SrPdSb (Pnma, no. 62) was studied in r2SCAN+rVV10, where its unit cell volume equals 294.0 Å³, its number of atoms in the cell equals 12 and its volume per atom equals 24.50 Å³. Within r²SCAN, Y₂Ir (Pnnm, no. 58) is found to have a cell volume V of 172.4 Å³ and a number of atoms in the cell of 6. Within PET-OMAD-S (machine-learned potential), Sc₄InN₅ (I4/m, no. 87) is found to have a unit cell volume of 228.4 Å³ and a number of formula units Z of 2. CoNi5Si6 (Pmm2) was studied in HSE, where its volume of the unit cell (Z = 1) equals 134.4 Å³ and its volume per atom equals 11.20 Å³.